Calculated properties

Y6UO12 (R-3) | r²SCAN | energy of formation: -3.8 eV per atom
3R-CuInO2 | HSE06 | energy of formation: -1.2 eV per atom
monoclinic KLaGeS4 (P21) | r²SCAN | energy of formation: -1.5 eV per atom
HoAgSiO4 (Pnma) | r²SCAN | energy of formation: -2.8 eV per atom
full-Heusler HfNi2Sn | r²SCAN | energy of formation: -0.5 eV per atom
orthorhombic TcNiIr (Cmcm) | r²SCAN | energy of formation: -0.1 eV per atom
Ga3Si5P2 (I-4m2) | r²SCAN | energy of formation: -0.2 eV per atom
monoclinic Sb2O2IBr (Cm) | r²SCAN+rVV10 | energy of formation: -1.0 eV per atom
Fe7O10 (P-1) | r²SCAN+U | energy of formation: -1.6 eV per atom
trigonal LiMnRuBr6 (P312) | r²SCAN+U+rVV10 | energy of formation: -0.9 eV per atom
orthorhombic WMoN2 (Pmm2) | r²SCAN | energy of formation: -0.3 eV per atom
hexagonal MgCu2Si (P63/mmc) | r²SCAN | energy of formation: -0.1 eV per atom